Calculated properties

- film of TiAl(101) on BiAlO3(11-20): r²SCAN+rVV10 with HSE06 band edges (remark: this method failed a lab check: a barrier's change between two metals on one substrate) EF − Ev at the interface 2.86 eV